Simulation summary

* amorphous Sb26Se52S22: r²SCAN+rVV10 (remark: a learned potential made the glass; this method failed its lab check; its conductivities tend to be low) Allen-Feldman thermal conductivity (600 K) 0.146 W/(m K)
* InCu4Ho (F-43m): r2SCAN bulk modulus 119 GPa
* C7H2NBr3 (P21/m): r²SCAN+rVV10 calculated band gap 3.2 eV
* Ba5Zn4Ga (P4/mmm), (110) surface, 11.3 Å film: HSE06 (remark: doubtful: it includes the strain energy of another functional's geometry) surface energy 0.4 J/m2
* HfSe3 (Cmcm), (110) face, outermost layer Se, subsurface Se and Hf, from the bulk band edges: HSE06 surface electron affinity 4.5 eV
* MnRbCl2F (P4/mmm): r²SCAN+U volume 22 Å³/atom
* PdCs2O2 (Cmc21): r2SCAN lowest optical phonon at the zone centre (negative if imaginary) 16.70 cm⁻¹
* NiHgLi4O3 (P4/mmm): r2SCAN density 5.91 g/cm³, energy above competing phases 149 meV/atom, cohesive energy 3.66 eV/atom, states at Fermi level 0.33 per eV per atom
* Ga2NiPr (Cmmm): r2SCAN states at the Fermi level per eV per atom of its element (Pr 5d) 0.80, states at the Fermi level per eV per atom of its element (Ni 3d) 0.53, states at the Fermi level per eV per atom of its element (Ga 4s) 0.020, states at the Fermi level per eV per atom of its element (Ga 4p) 0.44
* Rh3NiV2 (Cmmm): r2SCAN quadrupole coupling size (Ni) 4.53 MHz, highest NQR line (Ni) 2.50 MHz
* beta-PbO2 (P42/mnm), C substituting for O, 6.25% C: r2SCAN calculated gap between filled and empty levels 0.000 eV
* ordered BeGeAs1.5P0.5 (C2), lithium atom occupying a beryllium lattice site, in the growth environment that most promotes this defect: r²SCAN with HSE06 band edges formation energy with Fermi level in mid gap 0.73 eV
* glassy Si26.4Mg17.6O27.5N28.6: r²SCAN+rVV10 (remark: a learned potential made the glass) harmonic heat capacity (500 K) 1.01 J/(g K), harmonic heat capacity (600 K) 1.07 J/(g K)
* FeAlTiO5 (Cmc21): HSE06 calculated band gap 3.7 eV
* Zr3Mg (P-6m2): LDA volume 22 Å³/atom
* Ga4Ni4Ru3FeMn4 (P-43m): r2SCAN formation energy -0.3 eV/atom
* CaTi4O8 (C2/m): r²SCAN+U log moment slope with log volume 0.02, hydrostatic bulk modulus 82.4 GPa
* MoY6O12 (R-3), molybdenum-on-yttrium antisite defect: r²SCAN with HSE06 band edges (remark: further charges may be stable) unpaired electrons (charge +3) 0.00, unpaired electrons (charge +2) 1
* Ru4NbTi5 (P4/mmm): r2SCAN mean Bader basin volume (Ti) 9.7 Å³, mean Bader basin volume (Nb) 21.2 Å³, mean Bader basin volume (Ru) 20.1 Å³
* AuCoZr3 (C2/m): r2SCAN states at the Fermi level 0.97 per eV per atom
* Pt2SnZrSe8 (P1): rev-vdW-DF2 energy relative to the P2/m order -18.65 meV/atom
* TaPd7 (I4/mmm): r2SCAN states at the Fermi level per eV per atom of its element (Ta 5d) 0.29, states at the Fermi level per eV per atom of its element (Pd 4d) 0.27
* Ag2Pd5Nb (I4/mmm): r2SCAN shear modulus 60.1 GPa, Young's modulus 160 GPa, Poisson ratio 0.34, density 11.1 g/cm³, hydrostatic bulk modulus 163 GPa, universal anisotropy index 0.40
* Cr3Nb3N (Fd-3m): r²SCAN, with independent particles film's extinction coefficient k at 193 nm 2.52, film's refractive index n at 193 nm 1.29
* CuTaZr (P4/nmm): r2SCAN permittivity at 633 nm (ε1) 6.1, permittivity at 633 nm (ε2) 23
* ZnSiO3 (R-3c): PBEsol elastic constant C13 71.76 GPa, elastic constant C33 146.6 GPa, elastic constant C44 28.20 GPa, Poisson's ratio (Hill average) 0.351, longitudinal speed of sound in a polycrystal 6.393 km/s, transverse speed of sound in a polycrystal 3.061 km/s
* fcc Al(110)/pyrochlore La2Zr2O7(110) interface: r²SCAN+rVV10 (remark: this method failed a lab check: work of separation) work of separation 1.02 J/m²
* SnAg2Te2S (Cmc21), silver-site vacancy, in the growth environment that most promotes this defect: r²SCAN+rVV10 with HSE06 band edges formation energy with Fermi level in mid gap 0.34 eV
* La5AsTe4 (I4/mmm): r²SCAN+rVV10 states at Fermi level with spin-orbit coupling 0.57 per eV per atom
* AlNi4Sc5 (P4/mmm): r2SCAN reflectance (450 nm) 40 %, reflectance (550 nm) 40 %, reflectance (633 nm) 40 %, reflectance (650 nm) 41 %
* K2SO3 (P-3m1): r2SCAN bulk modulus 34 GPa
* InW2O2F6 (Cm): r²SCAN+U electrons per atom (filled shells, In 5s) 1.8, band centre from the Fermi level (filled shells, In 5s) -2.42 eV, electrons per atom (filled shells, In 5p) 0.4, band centre from the Fermi level (filled shells, In 5p) -5.03 eV, electrons per atom (filled shells, W 5d) 3.3, band centre from the Fermi level (filled shells, W 5d) -5.30 eV